crystal & symmetry & functional & remark & ρ$_{ph}$(300 K) along c [μΩ cm] \\
\hline
YIrP & P-62m & PBEsol & doubtful & 49.52 \\